formula & space group & functional & result \\
\hline
BaS4TlU & I4mm & r2SCAN+rVV10 & absolute local spin moment on U including SOC 1.05 μB \\
CFePtSc2 & P4/mmm & r2SCAN meta-GGA & absolute local spin moment on Fe including SOC 1.90 μB \\
Cr2CsF11Ra2 & I4/mmm & r2SCAN+U & absolute local spin moment on Cr including SOC 2.40 μB \\
Fr3VCl6·4H2O & Immm & r2SCAN+U & absolute local spin moment on V including SOC 1.54 μB; total spin moment (SOC included) 2.00 μB per formula unit \\
Cu3FeHf4 & Pmmm & r2SCAN meta-GGA & absolute local spin moment on Hf including SOC 0.28 μB; absolute local spin moment on Fe including SOC 1.63 μB; total spin moment (SOC included) 0.85 μB per formula unit \\
TiNi4Pt7 & P-1 & r2SCAN meta-GGA & absolute local spin moment on Ti including SOC 0.18 μB; absolute local spin moment on Ni including SOC 0.81 μB; total spin moment (SOC included) 4.16 μB per formula unit \\
TaNiIrAl & F-43m & r2SCAN meta-GGA & absolute local spin moment on Ni including SOC 0.51 μB; total spin moment (SOC included) 0.88 μB per formula unit \\
CoFeNiPt & Pmmm & r2SCAN meta-GGA & absolute local spin moment on Fe including SOC 3.21 μB; absolute local spin moment on Co including SOC 2.00 μB; absolute local spin moment on Ni including SOC 0.79 μB; absolute local spin moment on Pt including SOC 0.36 μB; total spin moment (SOC included) 6.02 μB per formula unit \\